First-principles data

We ran DFT-r2SCAN on O7 Sc2 Zr2 [C2/m] and found that its electron density of states mass is 1.1 m_e, its effective density of conduction states at 300 K is 2.9e+19 per cm³, its distance to the next conduction band is 0.35 eV, its hole mass is 6.1 m_e, its hole density of states mass is 12 m_e and its effective density of valence states at 300 K is 1.1e+21 per cm³.

We ran DFT-r2SCAN on Rh3 Y1 Zr2 [P4/mmm] and found that its nearest neighbours (Zr–Rh) is 2.75 Å and its nearest neighbours (Y–Rh) is 3.07 Å.

When S5 Sb1 Y6 [C2/m] is calculated with DFT-r2SCAN, the nearest neighbours (Y–S) is 2.70 Å and the nearest neighbours (Y–Sb) is 2.96 Å.

When Ba2 In2 O6 Sr1 [C2/c] is calculated with DFT-HSE06, the formation energy is -2.21 eV per atom.

We ran r²SCAN+rVV10 on In1 Sb1 Se3 (10-1) [P2<sub>1</sub>/m] and found that its surface energy is 0.33 J/m².

We ran DFT-PBEsol on Cu2 Hg1 S2 Si1 Te2 [Fmm2] and found that its energy of mixing from Cu2HgSiTe4 and Cu2HgSiS4 in the I-42m structure is 47.27 meV/atom.

When C1 Co2 [Pnnm] is calculated with DFT-r2SCAN, the elastic constant (C44) is 145 GPa, the elastic constant (C55) is 111 GPa and the elastic constant (C66) is 138 GPa.

We ran r²SCAN with HSE06 band edges on a F substitutional on O (FO) in O9 Sr4 Ta2 [P6<sub>3</sub>/m] (12i site, fractional coordinates 0.08, 0.35, 0.6, growth regime where this defect forms most readily) and found that its formation energy with Fermi level in mid gap is -0.18 eV.